DFT results

At the r²SCAN+rVV10 level, orthorhombic Cs2IrOCl5 [Cmcm, orthorhombic] shows a nearest neighbours (Ir–O) of 1.78 Å, a nearest neighbours (Ir–Cl) of 2.35 Å and a nearest neighbours (Cs–Cl) of 3.43 Å.
At the r2SCAN level, the (001) face of orthorhombic intermetallic Y3Ir [Pnma, orthorhombic] (terminated by Ir over Y) shows an outer atoms move out from slab middle (Ir) of -0.69 Å.
According to r²SCAN+U shifted to the HSE06 gap, BiFeO4 [Cmmm] has a calculated onset above band gap of 0.48 eV, an onset of direct absorption at 10 per μm of 2.47 eV, a direct absorption at 589 nm of 4.1 per μm and an efficiency of an ideal solar cell 0.5 μm thick by direct absorption of 19.0 %.
At the HSE06 level, orthorhombic francium sodium arsenide (FrNa5As2) [Immm, orthorhombic] shows a calculated band gap of 0.3 eV.
At the r2SCAN level, hexagonal intermetallic W2Rh3Ir3 [P-6m2, hexagonal] shows a nearest neighbours (Rh–Ir) of 2.70 Å, a nearest neighbours (W–Ir) of 2.70 Å and a nearest neighbours (W–Rh) of 2.70 Å.
According to HSE06, monoclinic lanthanum molybdenum oxide (LaMoO5) [P21/c, monoclinic] has a calculated least direct gap of 3.81 eV.
At the r²SCAN+rVV10 level, orthorhombic Hg4TeS3 [Pmn21, orthorhombic] shows a nearest neighbours (Hg–S) of 2.54 Å and a nearest neighbours (Hg–Te) of 2.80 Å.
At the r2SCAN level, rhombohedral Zr5C4O [R-3m, rhombohedral] shows a lattice constant a of 3.326 Å, a lattice constant c of 40.54 Å, a density of 6.673 g/cm³ and a mean distance to the nearest neighbour of 2.304 Å.
According to r2SCAN, tetragonal intermetallic Zr5Ru4Cu [P4/mmm, tetragonal] has an absorption of a small sphere in water (400 to 700 nm) of 12 μm²/μm³ and an absorption of a small sphere in water (700 to 1350 nm) of 4.6 μm²/μm³.
According to TM, tetragonal Al6As5Sb [P-4m2, tetragonal] (at 1 gigapascals) has a volume of 23 Å³ per atom.
According to BLYP, tetragonal intermetallic VPd2Cu [P4/mmm, tetragonal] has a density of states within about 0.2 eV of the Fermi level of 0.939 states/eV per atom and a mean Fermi velocity of 3.332 10⁵ m/s.
According to r2SCAN, tetragonal intermetallic KNa2Hg4 [I4/mmm, tetragonal] has a mean Bader charge (K) of 0.77 e, a mean Bader charge (Na) of 0.77 e and a mean Bader charge (Hg) of -0.58 e.
At the r²SCAN with HSE06 band edges level, a fluorine atom occupying an oxygen lattice site (FO) in rhombohedral barium zinc platinum oxide (Ba3ZnPtO6) [R-3c, rhombohedral] (in the growth limit that most favours this defect) shows a formation energy with Fermi level at valence band top (charge +1) of -0.23 eV, a formation energy with Fermi level at valence band top (charge 0) of 1.89 eV and a formation energy with Fermi level at valence band top (charge -1) of 4.40 eV.
At the r2SCAN level, a chlorine interstitial defect (Cl_i) in monoclinic strontium tungsten oxide (Sr3W2O9) [C2/c, monoclinic] shows a volume that one added Cl atom takes up of 84.2 Å³ and a change of the cell's net moment with one Cl atom added of 1 μB.
According to r²SCAN+rVV10, tetragonal MoSiGe [I4mm, tetragonal] has a density of states within about 0.4 eV of the Fermi level of 0.131 states/eV per atom.
According to r2SCAN, O3-potassium chromium disulfide (T/K = 300) has a median speed (heat carriers along the best direction) of 2.3 km/s and a median lifetime (heat carriers along the best direction) of 6.8 ps.
According to r²SCAN+U, monoclinic Na2Fe(CO3)(SO4) [P21/m, monoclinic] has an energy above hull of 54 meV/atom and a density of 2.76 g/cm³.
According to r²SCAN+D3(BJ)-ATM, tetragonal calcium tin nitride (CaSnN2) [I-42d, tetragonal] has a static permittivity of 13.
According to r²SCAN+rVV10 shifted to the HSE06 gap, monoclinic neptunium zirconium sulfide (Np2ZrS6) [C2/m, monoclinic] has a refractive index at long wavelengths of 2.86, an electronic permittivity of 8.19, a refractive index at 589 nm of 3.66, a birefringence at long wavelengths of 0.319, a birefringence at 589 nm of 0.785 and an onset of direct absorption at 1 per μm of 1.93 eV.
According to HSE06, a random substitutional alloy of Zn0.886Hg0.114Se [F-43m, cubic] has a calculated band gap with spin-orbit coupling of 1.94 eV and a calculated gap bowing of 1.22 eV.
According to r2SCAN, cubic intermetallic PuPt4Ag [F-43m, cubic] has a calculated band gap with spin-orbit coupling of 0.00 eV.
At the r2SCAN level, Mg2Rh3In2 [R-3m] shows an elastic constant (C11) of 210 GPa, an elastic constant (C12) of 99.2 GPa, an elastic constant (C13) of 68.5 GPa, an elastic constant (C33) of 152 GPa, an elastic constant (C44) of 34.2 GPa and an elastic constant (C14) of 5.2 GPa.
According to r²SCAN+rVV10, the (110) surface of Rb2PdF3Br [Amm2] (3.6 Å film) (remark: doubtful: the cells may differ in a second way, such as a distortion that only some of them made, so their differences needn't come from the stated change) has a surface electron affinity of 2.9 eV.
At the r2SCAN level, orthorhombic intermetallic ErNiSn [Pnma, orthorhombic] shows an electrons per atom (filled shells, Er 5d) of 2.2, a band centre from the Fermi level (filled shells, Er 5d) of -2.46 eV, an electrons per atom (filled shells, Ni 3d) of 8.9, a band centre from the Fermi level (filled shells, Ni 3d) of -1.75 eV, an electrons per atom (filled shells, Sn 5s) of 1.3 and a band centre from the Fermi level (filled shells, Sn 5s) of -7.96 eV.